HgCd5Te6 [P31m, trigonal] was studied in r²SCAN, where its mean electron effective mass equals 0.08 m_e. The 119Sn Mössbauer effect in Bi2Sn3AuCa3 [P-62m, hexagonal] was studied in r²SCAN+rVV10, where its isomer shift against CaSnO3 or SnO2 (Sn) equals 2.49 mm/s, its quadrupole splitting (Sn) equals -0.83 mm/s, its field gradient Vzz (Sn) equals 8.93 ×10²¹ V/m² and its field gradient's asymmetry (Sn) equals 0.86. GeSi2 [Imma, orthorhombic] (under 6 GPa pressure) was studied in GFN1-xTB (tight binding), where its volume equals 21.3 Å³/atom. Ba4PHS2 [Imma, orthorhombic] was studied in r²SCAN+rVV10, where its electron density of states mass equals 0.79 m_e, its effective density of conduction states at 300 K equals 1.8e+19 per cm³, its distance to the next conduction band equals 0.00 eV, its hole mass equals 0.78 m_e, its hole density of states mass equals 1.1 m_e and its effective density of valence states at 300 K equals 2.8e+19 per cm³. Within r²SCAN, In6GaAs7 [R3] is found to have a bulk modulus of 59 GPa. Within r²SCAN, Ti3B3N [Cmcm] is found to have an elastic constant (C11) of 423 GPa, an elastic constant (C12) of 158 GPa, an elastic constant (C13) of 121 GPa, an elastic constant (C22) of 526 GPa, an elastic constant (C23) of 88.0 GPa and an elastic constant (C33) of 564 GPa. Cd3BeSe4 [P-43m] was studied in r²SCAN, where its formation energy equals -0.77 eV/atom. Within r²SCAN, lanthanum(III) formate (La(HCO2)3) [R3m, rhombohedral] is found to have a strongest infrared line of 1592 cm-1, a strongest infrared line's intensity of 4310 km/mol, a total infrared intensity of 7597 km/mol and a highest polar longitudinal frequency of 3022 cm-1. Within r²SCAN+rVV10, the (001) surface of BiAsSe [Pnma] (ending in Se over Bi and As) is found to have an outer atoms move out from slab middle (Se) of 0.03 Å. CrAlF6 [R-3, rhombohedral] was studied in r²SCAN+U, where its rms displacement along one axis at 298 K (Al) equals 0.067 Å, its rms displacement along one axis at 298 K (Cr) equals 0.064 Å and its rms displacement along one axis at 298 K (F) equals 0.091 Å. Within r²SCAN+SOC, free carriers (electrons) in AgCaP3O9 [P-1, triclinic] is found to have a Seebeck coefficient at 900 K (doping 1e+18 per cm³) of -575 μV/K, a Seebeck coefficient at 900 K (doping 1e+19 per cm³) of -378 μV/K, a Seebeck coefficient at 900 K (doping 1e+20 per cm³) of -190 μV/K and a Seebeck coefficient at 900 K (doping 1e+21 per cm³) of -48 μV/K. Mn2Te3 [P6_3/mcm, hexagonal] was studied in MACE-MPA-0 (machine-learned potential), where its bulk modulus equals 37 GPa. Within r²SCAN, La4Ba3O9 [R3, rhombohedral] (remark: signs depend on the cell's orientation) is found to have a piezoelectric strain coefficient (d11) of 2.6 pC/N, a piezoelectric strain coefficient (d14) of 5.4 pC/N, a piezoelectric strain coefficient (d15) of -8.7 pC/N, a piezoelectric strain coefficient (d22) of -0.2 pC/N, a piezoelectric strain coefficient (d31) of 2.2 pC/N and a piezoelectric strain coefficient (d33) of -8.0 pC/N. Within r²SCAN, a Sn atom occupying a Ga lattice site (Sn_Ga) in D03 GaFe3 (12.5% Sn-doped) is found to have a density of states within about 0.4 eV of the Fermi level of 0.752 states/eV per atom, a spin polarisation near the Fermi level of -55.69 %, a net spin moment of the cell of 61.01 μB and a largest spin moment on one atom of 2.742 μB. Within PBEsol+SOC, PtMnTi2 [P4/mmm, tetragonal] is found to have a plasma energy of 4.2 eV, a root mean square Fermi speed of 0.38 ×10⁶ m/s, a states of both spins at Fermi level of 0.66 per eV per atom, an electron phonon coupling lambda of 0.52, a transport electron phonon coupling of 0.57 and a phonon energy below which half of the transport coupling lies of 10 meV. Within HSE06, Sb on Ge's site in rutile GeO2 [P42/mnm] is found to have a transition level above valence band (+1/0) of 3.71 eV and a transition level below conduction band (+1/0) of 0.02 eV. Ir3NiY2 [R-3m, rhombohedral] was studied in r²SCAN, where its states at the Fermi level equals 0.65 per eV per atom. LiNaSeO4 [I-4, tetragonal] was studied in GGA-PBEsol, where its bulk modulus equals 33 GPa. PuTlNa2I6 [R3, rhombohedral] was studied in HSE06, where its calculated band gap equals 2.61 eV. Within r²SCAN, the (100) surface of Bi2O3 [P-421c] (ending in O over Bi and O) is found to have a calculated gap at face of 1.93 eV. Pd2RhSrB [P4/mmm, tetragonal] was studied in r²SCAN, where its mean Bader charge (Sr) equals 1.32 e, its mean Bader charge (Rh) equals -0.48 e, its mean Bader charge (Pd) equals -0.39 e and its mean Bader charge (B) equals -0.06 e. zeta-Fe2N-type tungsten hemicarbide was studied in r²SCAN, where its net magnetic moment equals 0.00 μB/atom. BeCr2O4 [Pnma] was studied in r²SCAN+U and HSE06, where its static dielectric constant equals 8.8. Within HSE06, a Te self-interstitial (Te_i) in ScSbTe3 [Pnma, orthorhombic] (remark: further charges may be stable) is found to have a transition level above valence band (0/-2) of 0.90 eV and a transition level below conduction band (0/-2) of 0.25 eV.